DFT results

Co2NiSi6 in Immm
functional: PBE
volume of the conventional unit cell: 232.6 Å³
number of formula units Z: 2
volume per atom: 12.92 Å³

ZnSnB2O6 in R-3, rhombohedral
functional: r²SCANh
volume of the conventional unit cell (hexagonal axes, Z = 3): 286.8 Å³

AlCoRuTa in P4mm, tetragonal
functional: r2SCAN
volume of the conventional unit cell (4 atoms): 55.12 Å³

ZrMg3Li2O6 in C2/m, monoclinic
functional: HSE06
volume of the conventional unit cell: 232.8 Å³
number of atoms in the cell: 24
volume per atom: 9.700 Å³

Ga3AlCu8Y2 in P-4m2, tetragonal
functional: SevenNet-l3i5 (machine-learned potential)
volume of the conventional unit cell (14 atoms): 210.8 Å³

GaIn5P2Sb4 in Cm, monoclinic
functional: r2SCAN
volume of the conventional unit cell: 737.8 Å³
number of atoms in the cell: 24

VRh3 in R-3m
functional: SevenNet-0 (machine-learned potential)
volume of the conventional unit cell (hexagonal axes): 166.7 Å³
number of formula units Z: 3
volume per atom: 13.90 Å³

gamma′-Ni4N
functional: r2SCAN
volume of the conventional unit cell (Z = 1): 50.60 Å³

M'-TaYO4 in P2/c, monoclinic
functional: PET-OMat-S (machine-learned potential)
volume of the conventional unit cell (Z = 2): 151.3 Å³

Cd4HgSTe4 in R3m, rhombohedral
functional: LDA
volume of the conventional unit cell (hexagonal axes): 950.3 Å³
number of atoms in the cell: 30
volume per atom: 31.68 Å³

Fe in Fd-3m, cubic
functional: MEAM (force field)
volume of the conventional unit cell: 296.0 Å³
number of atoms in the cell: 24

TaScO4 in Cmc21, orthorhombic
functional: SevenNet-l3i5 (machine-learned potential)
volume of the conventional unit cell: 314.4 Å³
number of formula units Z: 4